tetragonal Si41C39 (space group P-4) (temperature: 900, bands: hse06, carriers: holes, doping: 19) was studied in AMSET without the carriers' screening of phonons (r2SCAN's bands fitted to HSE06's, with spin-orbit coupling), where its p-type carrier mobility at 900 K computed with AMSET equals 4 cm²/Vs, its hole mobility μ_h at 900 K along the second-highest-mobility axis (AMSET) equals 3 cm²/Vs, its relative contribution of polar optical phonons to hole scattering in the pure crystal at 900 K equals 69 %, its polar optical phonon scattering rate of holes in the pure crystal at 900 K equals 108.0 per ps, its hole mobility at p = 10¹⁹ cm⁻³ and 900 K (AMSET) equals 2 cm²/Vs and its σ (p = 10¹⁹ cm⁻³, 900 K, AMSET) equals 4 S/cm. Within r2SCAN + SOC, triclinic CuP10 (space group P-1) (remark: The undoped crystal's own electrons and holes change the coefficient by 10 μV/K or more up to 10¹⁸ per cm³ at 900 K, and the second set's often at heavier doping and lower temperature too. Those values hang on the gap, and on giving electrons and holes the same relaxation time. r2SCAN usually makes a gap too narrow. HSE06 gives these bands a gap of 1.67 eV) is found to have an intrinsic thermopower at 600 K of -341 μV/K and an intrinsic thermopower at 900 K of -199 μV/K. Au4Ag4Sn (space group I4/mmm) was studied in GGA-PBEsol, where its ΔE_f equals -0.07 eV per atom. cubic HfZrMoCu (space group F-43m) was studied in r²SCAN, where its atomic volume equals 17.7 Å^3/atom. Within r²SCAN, SiP2O7 (space group P-1) is found to have a ΔE_f of -2.46 eV per atom. Within GFN1-xTB (tight binding), rhombohedral In4AlN5 (space group R3m) is found to have an atomic volume of 16.4 Å^3/atom. Within r²SCAN, H migration by the interstitial mechanism in Co (space group P63/mmc) (hcp) (remark: In r2SCAN this host's supercell distorts by itself, as its close-packed layers shift by about 0.02 Å into pairs, which gains about 0.3 eV) is found to have a ΔE_m for 3D migration of 0.57 eV. Sn incorporated on the Ga sublattice in monoclinic digallium tritelluride (space group Cc) (site 4a: 0.03 0.25 0.5) was studied in DD-RSH-CAM, where its (+/0) defect level above the top of the valence band equals 0.92 eV, its (+/0) defect level below the bottom of the conduction band equals 0.57 eV, its (0/−) defect level above the top of the valence band equals 0.93 eV and its (0/−) defect level below the bottom of the conduction band equals 0.56 eV. monoclinic Sc6Ge2PSe3 (space group C2/m) was studied in r²SCAN, where its Sc 3d electron count per atom (filled states) equals 1.8, its occupied Sc 3d band center relative to the Fermi level equals -2.83 eV, its Ge 4s electron count per atom (filled states) equals 1.4, its occupied Ge 4s band center relative to the Fermi level equals -8.53 eV, its Ge 4p electron count per atom (filled states) equals 3.4 and its occupied Ge 4p band center relative to the Fermi level equals -2.00 eV. monoclinic Ba2CeNpS6 (space group P21/c) was studied in r2SCAN+rVV10, where its energy above the hull (EAH) equals 8 meV/atom, its cohesive energy equals 5.41 eV per atom, its ρ equals 5.01 g/cm^3 and its energy of formation including the spin-orbit interaction equals -2.198 eV per atom. Within r²SCAN, tetragonal La2HfN2Se2 (space group I4/mmm) is found to have a Hf quadrupolar coupling magnitude of 5241 MHz, a maximum hafnium nuclear quadrupole resonance (NQR) frequency of 1123 MHz, a principal component of the electric field gradient at the nitrogen site of -4.02 ×10²¹ V/m², a η of the EFG at N of 0.40, a N quadrupolar coupling magnitude of 1.99 MHz and a maximum nitrogen nuclear quadrupole resonance (NQR) frequency of 1.69 MHz. tetragonal Mg3VIr4 (space group P4/mmm) was studied in r²SCAN, where its ⟨q_Bader⟩(Mg) equals 1.62 e, its ⟨q_Bader⟩(V) equals 1.37 e and its ⟨q_Bader⟩(Ir) equals -1.56 e. KGe3TaO9 (space group P-6c2) was studied in r²SCAN, where its electron Fröhlich parameter α_e equals 2.85, its binding energy of the electron polaron equals 178 meV, its conduction-band polaron mass equals 1.1 m_e, its hole Fröhlich coupling constant equals 8.02 and its effective longitudinal optical phonon frequency equals 60 meV. Within r²SCAN, YPd7P2 (space group I4/mmm) is found to have a nearest-neighbour Pd–P distance of 2.40 Å and a nearest-neighbour Y–Pd distance of 2.84 Å. Ru2RhPt6 (space group C2/m) was studied in r²SCAN, where its principal component of the electric field gradient at the ruthenium site equals 1.23 ×10²¹ V/m², its Ru quadrupolar coupling magnitude equals 13.6 MHz and its maximum ruthenium nuclear quadrupole resonance (NQR) frequency equals 3.90 MHz. hexagonal RhZn15 (space group P-6m2) was studied in r²SCAN, where its 4d-projected local density of states at the Fermi level per eV per rhodium atom equals 0.35 and its 3d-projected local density of states at the Fermi level per eV per zinc atom equals 0.005. Within r²SCAN, orthorhombic LaAu2Zn (space group Pnma) is found to have a plasma frequency ω_p of 2.38 eV, a v_F,rms of 3.15 ×10⁵ m/s, a product of resistivity and mean free path of 29.4 ×10⁻¹⁶ Ω m², a smallest principal plasma frequency of 2.25 eV, a largest principal plasma frequency of 2.56 eV and a resistivity scaling figure of merit ρλ for the best axis of 26.8 ×10⁻¹⁶ Ω m². Within PBEsol+DMFT, cubic MgRh2In (space group Fm-3m) (constrained to the MgNi2In lattice) is found to have a max. long-lived d moment (PM state) of 0.039 μ_B, a largest equal-time local magnetic moment of any d shell of 1.065 μ_B and a mass enhancement factor of 1.113. monoclinic CaNiCoO(PO4)2 (space group Pm) was studied in r2SCAN+U, where its N_V (300 K) equals 2.4e+20 cm^-3, its VB1–VB2 splitting in the spin channel of the VBM equals 0.16 eV and its energy offset to the valence-band maximum of the other spin channel equals 0.20 eV. rhombohedral CdGaSbTe (space group R3m) ((0001) in-plane biaxial strain of +2.25%, no out-of-plane cell relaxation) was studied in r²SCAN (remark: doubtful: the gap is so narrow that the bands may be crossed or inverted), where its computed VBM–CBM gap equals 0.03 eV. monoclinic Sr2ZrBiO6 (space group P21/c) (+1.5% uniaxial deformation along [010]) was studied in MACE-MPA-0 (machine-learned potential), where its atomic volume equals 15.3 Å^3/atom. Within r2SCAN+rVV10, hexagonal WMo3Te2S6 (space group P-6m2) is found to have a 5d-projected local density of states at the Fermi level per eV per tungsten atom of 0.00, a 4d-projected local density of states at the Fermi level per eV per molybdenum atom of 0.11, a 5s-projected local density of states at the Fermi level per eV per tellurium atom of 0.00, a 5p-projected local density of states at the Fermi level per eV per tellurium atom of 0.18 and a 3p-projected local density of states at the Fermi level per eV per sulfur atom of 0.007. cubic Ni6AuZnN2 (space group Fm-3m) was studied in r²SCAN, where its ΔE_f equals -0.10 eV per atom. trigonal BaYPt2Zn2 (space group P-3m1) was studied in r²SCAN, where its 5d-projected local density of states at the Fermi level per eV per barium atom equals 0.74, its 4d-projected local density of states at the Fermi level per eV per yttrium atom equals 1.11, its 5d-projected local density of states at the Fermi level per eV per platinum atom equals 0.16 and its 3d-projected local density of states at the Fermi level per eV per zinc atom equals 0.008.